Simulation summary

Calculations on non-crystalline Ta$_{0.4}$Zr$_{0.4}$Ge$_{0.2}$O$_{2.2}$ with r2SCAN+rVV10 (remark: a learned potential made the glass) yield a S$_{vib}$(300 K) of 2.33 k_B per atom and a ZPE of 72.1 meV/atom.
With r2SCAN+rVV10, we obtain for amorphous Si55Y40B5 oxynitride with 43% N (remark: a learned potential made the glass) a S$_{vib}$(300 K) of 1.88 k_B per atom and a ZPE of 90.8 meV/atom.
Calculations on amorphous Al44Nb29Hf27 oxide with r2SCAN+rVV10 (remark: a learned potential made the glass) yield a S$_{vib}$(300 K) of 2.04 k_B per atom and a ZPE of 78.5 meV/atom.
Calculations on amorphous Ta40Al31Hf29 oxide with r2SCAN+rVV10 (remark: a learned potential made the glass) yield a S$_{vib}$(300 K) of 2.20 k_B per atom and a ZPE of 75.9 meV/atom.
Calculations on amorphous Sn39In22Zn22Al17 oxide with r2SCAN+rVV10 (remark: a learned potential made the glass) yield a S$_{vib}$(300 K) of 2.41 k_B per atom and a ZPE of 68.4 meV/atom.
With r2SCAN+rVV10, we obtain for amorphous Ga85Si15 oxide (remark: a learned potential made the glass) a S$_{vib}$(300 K) of 2.18 k_B per atom and a ZPE of 77.3 meV/atom.
Calculations on amorphous Ge9Te71S20 with r2SCAN+rVV10 (remark: a learned potential made the glass; the alloy has partly unmixed) yield a S$_{vib}$(300 K) of 5.54 k_B per atom and a ZPE of 23.2 meV/atom.
Calculations on non-crystalline Se$_{0.44}$Ge$_{0.36}$As$_{0.2}$ with r2SCAN+rVV10 (remark: a learned potential made the glass) yield a S$_{vib}$(300 K) of 4.67 k_B per atom and a ZPE of 28.1 meV/atom.